DFT results

According to r2SCAN meta-GGA, BaW3O9 [No. 191] has a volume of the conventional unit cell of 183.8 Å³ and a number of formula units Z of 1.
According to r2SCAN meta-GGA, TaNb4VN6 [No. 38] has a volume of the conventional unit cell (24 atoms) of 248.1 Å³ and a volume per atom of 10.34 Å³.
At the DFT (PBEsol) level, Sc4CuRu3 [Im-3m] shows a volume of the conventional unit cell of 256.1 Å³, a number of atoms in the cell of 16 and a volume per atom of 16.01 Å³.
According to DFT (PBE), InGa2SbAs2 [No. 156] has a volume of the conventional unit cell of 167.0 Å³, a number of atoms in the cell of 6 and a volume per atom of 27.83 Å³.
According to r2SCAN meta-GGA, Hf2Ti2VMn6Si [P-3m1] has a volume of the conventional unit cell of 175.9 Å³ and a number of formula units Z of 1.
At the r2SCAN meta-GGA level, SrI2 (strontium iodide) [No. 58] shows a volume of the conventional unit cell (6 atoms) of 286.6 Å³ and a volume per atom of 47.76 Å³.
According to r2SCAN meta-GGA, MnPd3Cu4 [No. 71] has a volume of the conventional unit cell of 211.4 Å³ and a number of atoms in the cell of 16.
At the MACE-MPA-0 (machine-learned potential) level, ZrFe4Au [No. 216] shows a volume of the conventional unit cell of 340.9 Å³ and a number of formula units Z of 4.
According to DFT (PBEsol), Sc6Co3AsP2 [C2] has a volume of the conventional unit cell of 390.6 Å³, a number of atoms in the cell of 24 and a volume per atom of 16.27 Å³.
According to DFT (PBEsol), Cd3S2Se [No. 12] has a volume of the conventional unit cell of 496.1 Å³ and a number of atoms in the cell of 24.
At the r2SCAN meta-GGA level, Ga3BAs4 [No. 215] shows a volume of the conventional unit cell of 162.1 Å³ and a number of atoms in the cell of 8.
According to HSE06 hybrid DFT, Hf3Zr3P2As2 [No. 8] has a volume of the conventional unit cell of 393.7 Å³, a number of formula units Z of 2 and a volume per atom of 19.68 Å³.